Simulation summary

| Formula | Symmetry | Theory | Band gap's slope at 300 K (by vibrations at a fixed lattice) [meV/K] | Band gap's zero point shift (by vibrations at a fixed lattice) [meV] | Band gap's shift at 300 K (by vibrations at a fixed lattice) [meV] |
|---|---|---|---|---|---|
| BeAs2 | C2/c | DFT (r2SCAN) | -0.22 | -57 | -96 |
| rhombohedral barium titanium oxide | - | DFT (r2SCAN) | -0.51 | -462 | -545 |
| CaTa4O11 | P6322 | DFT (r2SCAN) | -0.57 | -575 | -670 |
| AgAlSi3O8 | P-1 | DFT (r2SCAN) | -1.40 | -769 | -1068 |
| ottemannite Sn2S3 | Pnma | DFT (r2SCAN) | -0.48 | -130 | -226 |